Calculated properties

According to MACE-MPA-0 (machine-learned potential), CoRhNi4Si6 (I4/mmm, No. 139) has a unit cell volume (Z = 2) of 273.4 Å³.